Crystal  Space group  System  Method  Remark  Result
Ag2In2S3Se  C2, monoclinic  free holes  HSE06 with spin–orbit coupling  -  peak τ-scaled power factor σS²/τ at 300 K 10 ×10¹⁰ W/(m K² s); peak τ-scaled power factor σS²/τ at 600 K 32 ×10¹⁰ W/(m K² s); peak τ-scaled power factor σS²/τ at 900 K 50 ×10¹⁰ W/(m K² s)
CCaO3  P321, trigonal  negative charge carriers (e⁻)  r2SCAN with spin–orbit coupling  -  peak τ-scaled power factor σS²/τ at 300 K 7.9 ×10¹⁰ W/(m K² s); peak τ-scaled power factor σS²/τ at 600 K 19 ×10¹⁰ W/(m K² s); peak τ-scaled power factor σS²/τ at 900 K 23 ×10¹⁰ W/(m K² s)
F6K3NO3Si  P6_3/mmc, hexagonal  negative charge carriers (e⁻)  r2SCAN with spin–orbit coupling  The electrons are so heavy that they may hop rather than move in bands, which the calculation assumes  peak τ-scaled power factor σS²/τ at 300 K 3.6 ×10¹⁰ W/(m K² s); peak τ-scaled power factor σS²/τ at 600 K 3.0 ×10¹⁰ W/(m K² s); peak τ-scaled power factor σS²/τ at 900 K 2.3 ×10¹⁰ W/(m K² s)
Ba3Mg2Cu2Sb4  P-3m1  holes  HSE06 with spin–orbit coupling  -  highest power factor normalised by the relaxation time at 600 K with a Seebeck coefficient of magnitude no less than 100 microvolts per K 5.0 ×10¹⁰ W/(m K² s); highest power factor normalised by the relaxation time at 900 K with a Seebeck coefficient of magnitude no less than 100 microvolts per K 13 ×10¹⁰ W/(m K² s)
NaO4Re  I4_1/a, tetragonal  negative charge carriers (e⁻)  HSE06 with spin–orbit coupling  -  peak τ-scaled power factor σS²/τ at 300 K 7.3 ×10¹⁰ W/(m K² s); peak τ-scaled power factor σS²/τ at 600 K 14 ×10¹⁰ W/(m K² s); peak τ-scaled power factor σS²/τ at 900 K 18 ×10¹⁰ W/(m K² s)
α-SSn  -  free holes  r2SCAN with spin–orbit coupling  The undoped crystal's own electrons and holes change the coefficient by 10 μV/K or more up to 10¹⁸ per cm³ at 600 K and up to 10¹⁹ at 900 K, and the second set's often at heavier doping and lower temperature too. Those values hang on the gap, and on giving electrons and holes the same relaxation time. r2SCAN usually makes a gap too narrow. HSE06 gives these bands a gap of 0.66 eV  highest power factor normalised by the relaxation time at 300 K with a Seebeck coefficient of magnitude no less than 100 microvolts per K 5.5 ×10¹⁰ W/(m K² s)
rhombohedral BaO3Ti  R3m, rhombohedral  negative charge carriers (e⁻)  r2SCAN with spin–orbit coupling  -  peak τ-scaled power factor σS²/τ at 300 K 22 ×10¹⁰ W/(m K² s); peak τ-scaled power factor σS²/τ at 600 K 60 ×10¹⁰ W/(m K² s); peak τ-scaled power factor σS²/τ at 900 K 90 ×10¹⁰ W/(m K² s)
HgMgSe2  Pmn2_1, orthorhombic  negative charge carriers (e⁻)  HSE06 with spin–orbit coupling  -  peak τ-scaled power factor σS²/τ at 300 K 1.5 ×10¹⁰ W/(m K² s); peak τ-scaled power factor σS²/τ at 600 K 4.0 ×10¹⁰ W/(m K² s); peak τ-scaled power factor σS²/τ at 900 K 7.2 ×10¹⁰ W/(m K² s)
Ba3SrSi2  Pmc21  electrons  r2SCAN with spin–orbit coupling  The undoped crystal's own electrons and holes change the coefficient by 10 μV/K or more up to 10¹⁸ per cm³ at 600 K and up to 10¹⁹ at 900 K, and the second set's often at heavier doping and lower temperature too. Those values hang on the gap, and on giving electrons and holes the same relaxation time. r2SCAN usually makes a gap too narrow. HSE06 gives these bands a gap of 0.60 eV  peak τ-scaled power factor σS²/τ at 300 K 3.1 ×10¹⁰ W/(m K² s); peak τ-scaled power factor σS²/τ at 900 K 20 ×10¹⁰ W/(m K² s)
B2NbO6Rb  Pmn2_1, orthorhombic  negative charge carriers (e⁻)  r2SCAN with spin–orbit coupling  -  highest power factor normalised by the relaxation time at 300 K with a Seebeck coefficient of magnitude no less than 100 microvolts per K 8.7 ×10¹⁰ W/(m K² s)
CdMg2S4Zn  I-42m, tetragonal  free holes  r2SCAN with spin–orbit coupling  -  peak τ-scaled power factor σS²/τ at 300 K 22 ×10¹⁰ W/(m K² s); peak τ-scaled power factor σS²/τ at 600 K 56 ×10¹⁰ W/(m K² s); peak τ-scaled power factor σS²/τ at 900 K 80 ×10¹⁰ W/(m K² s)
pyrite-type OsS2  Pa-3, cubic  negative charge carriers (e⁻)  r2SCAN with spin–orbit coupling  The undoped crystal's own electrons and holes change the coefficient by 10 μV/K or more up to 10¹⁹ per cm³ at 300 K, up to 10¹⁹ at 600 K and up to 10²⁰ at 900 K, and the second set's often at heavier doping and lower temperature too. Those values hang on the gap, and on giving electrons and holes the same relaxation time. r2SCAN usually makes a gap too narrow. HSE06 gives these bands a gap of 0.67 eV  peak τ-scaled power factor σS²/τ at 300 K 1.8 ×10¹⁰ W/(m K² s); peak τ-scaled power factor σS²/τ at 600 K 4.8 ×10¹⁰ W/(m K² s); peak τ-scaled power factor σS²/τ at 900 K 8.5 ×10¹⁰ W/(m K² s)
rock-salt ErSb  Fm-3m, cubic  negative charge carriers (e⁻)  r2SCAN with spin–orbit coupling  The undoped crystal's own electrons and holes change the coefficient by 10 μV/K or more up to 10²⁰ per cm³ at 300 K, up to 10²¹ at 600 K and up to 10²¹ at 900 K, and the second set's often at heavier doping and lower temperature too. Those values hang on the overlap, and on giving electrons and holes the same relaxation time. r2SCAN can close a real gap. In the DFT code and without spin-orbit coupling, HSE06 gives these bands no gap  peak τ-scaled power factor σS²/τ at 300 K 1.4 ×10¹⁰ W/(m K² s); peak τ-scaled power factor σS²/τ at 600 K 5.4 ×10¹⁰ W/(m K² s); peak τ-scaled power factor σS²/τ at 900 K 12 ×10¹⁰ W/(m K² s)
LiNbO3-type O3TiZn  -  negative charge carriers (e⁻)  HSE06 with spin–orbit coupling  -  peak τ-scaled power factor σS²/τ at 300 K 45 ×10¹⁰ W/(m K² s); peak τ-scaled power factor σS²/τ at 600 K 54 ×10¹⁰ W/(m K² s); peak τ-scaled power factor σS²/τ at 900 K 52 ×10¹⁰ W/(m K² s)
HoLiO2  P2_1/c, monoclinic  negative charge carriers (e⁻)  r2SCAN with spin–orbit coupling  -  peak τ-scaled power factor σS²/τ at 300 K 2.9 ×10¹⁰ W/(m K² s); peak τ-scaled power factor σS²/τ at 600 K 7.9 ×10¹⁰ W/(m K² s); peak τ-scaled power factor σS²/τ at 900 K 14 ×10¹⁰ W/(m K² s)
gamma-O8P2Zn3  P2_1/c, monoclinic  negative charge carriers (e⁻)  HSE06 with spin–orbit coupling  -  peak τ-scaled power factor σS²/τ at 300 K 2.8 ×10¹⁰ W/(m K² s); peak τ-scaled power factor σS²/τ at 600 K 7.7 ×10¹⁰ W/(m K² s); peak τ-scaled power factor σS²/τ at 900 K 14 ×10¹⁰ W/(m K² s)
CuIn3P2Te2  P-4m2, tetragonal  negative charge carriers (e⁻)  r2SCAN with spin–orbit coupling  The undoped crystal's own electrons and holes change the coefficient by 10 μV/K or more up to 10¹⁸ per cm³ at 600 K and up to 10¹⁹ at 900 K, and the second set's often at heavier doping and lower temperature too. Those values hang on the gap, and on giving electrons and holes the same relaxation time. r2SCAN usually makes a gap too narrow. HSE06 gives these bands a gap of 0.66 eV  highest power factor normalised by the relaxation time at 300 K with a Seebeck coefficient of magnitude no less than 100 microvolts per K 0.79 ×10¹⁰ W/(m K² s); highest power factor normalised by the relaxation time at 600 K with a Seebeck coefficient of magnitude no less than 100 microvolts per K 2.9 ×10¹⁰ W/(m K² s)
Ag2GeTe3  Cc, monoclinic  negative charge carriers (e⁻)  HSE06 with spin–orbit coupling  -  highest power factor normalised by the relaxation time at 300 K with a Seebeck coefficient of magnitude no less than 100 microvolts per K 0.95 ×10¹⁰ W/(m K² s); highest power factor normalised by the relaxation time at 600 K with a Seebeck coefficient of magnitude no less than 100 microvolts per K 17 ×10¹⁰ W/(m K² s)
As2MgZn2  P-3m1, trigonal  free holes  r2SCAN with spin–orbit coupling  The undoped crystal's own electrons and holes change the coefficient by 10 μV/K or more up to 10¹⁹ per cm³ at 600 K and up to 10²⁰ at 900 K, and the second set's often at heavier doping and lower temperature too. Those values, of which some even have their sign reversed, hang on the gap, and on giving electrons and holes the same relaxation time. r2SCAN usually makes a gap too narrow. HSE06 gives these bands a gap of 0.58 eV  peak τ-scaled power factor σS²/τ at 300 K 6.8 ×10¹⁰ W/(m K² s); peak τ-scaled power factor σS²/τ at 600 K 24 ×10¹⁰ W/(m K² s); peak τ-scaled power factor σS²/τ at 900 K 46 ×10¹⁰ W/(m K² s)
Ba2O16Zr7  R-3, rhombohedral  free holes  r2SCAN with spin–orbit coupling  -  peak τ-scaled power factor σS²/τ at 300 K 6.2 ×10¹⁰ W/(m K² s); peak τ-scaled power factor σS²/τ at 600 K 15 ×10¹⁰ W/(m K² s)
AgBiSr2  Fm-3m, cubic  free holes  r2SCAN with spin–orbit coupling  The undoped crystal's own electrons and holes change the coefficient by 10 μV/K or more up to 10¹⁹ per cm³ at 300 K, up to 10²⁰ at 600 K and up to 10²⁰ at 900 K, and the second set's often at heavier doping and lower temperature too. Those values, of which some even have their sign reversed, hang on the gap, and on giving electrons and holes the same relaxation time. r2SCAN usually makes a gap too narrow. HSE06 gives these bands a gap of 0.04 eV  peak τ-scaled power factor σS²/τ at 300 K 18 ×10¹⁰ W/(m K² s); peak τ-scaled power factor σS²/τ at 600 K 54 ×10¹⁰ W/(m K² s); peak τ-scaled power factor σS²/τ at 900 K 90 ×10¹⁰ W/(m K² s)
GaNbO4  Pnc2  holes  r2SCAN with spin–orbit coupling  -  peak τ-scaled power factor σS²/τ at 300 K 15 ×10¹⁰ W/(m K² s); peak τ-scaled power factor σS²/τ at 600 K 26 ×10¹⁰ W/(m K² s); peak τ-scaled power factor σS²/τ at 900 K 35 ×10¹⁰ W/(m K² s)
In2SnTe4  I-4, tetragonal  negative charge carriers (e⁻)  r2SCAN with spin–orbit coupling  The undoped crystal's own electrons and holes change the coefficient by 10 μV/K or more up to 10¹⁸ per cm³ at 600 K and up to 10¹⁹ at 900 K, and the second set's often at heavier doping and lower temperature too. Those values hang on the gap, and on giving electrons and holes the same relaxation time. r2SCAN usually makes a gap too narrow. HSE06 gives these bands a gap of 0.66 eV  highest power factor normalised by the relaxation time at 300 K with a Seebeck coefficient of magnitude no less than 100 microvolts per K 2.3 ×10¹⁰ W/(m K² s); highest power factor normalised by the relaxation time at 600 K with a Seebeck coefficient of magnitude no less than 100 microvolts per K 6.9 ×10¹⁰ W/(m K² s)
AgBaLaSeTe2  Cmcm, orthorhombic  negative charge carriers (e⁻)  HSE06 with spin–orbit coupling  -  peak τ-scaled power factor σS²/τ at 300 K 3.3 ×10¹⁰ W/(m K² s); peak τ-scaled power factor σS²/τ at 600 K 9.1 ×10¹⁰ W/(m K² s); peak τ-scaled power factor σS²/τ at 900 K 17 ×10¹⁰ W/(m K² s)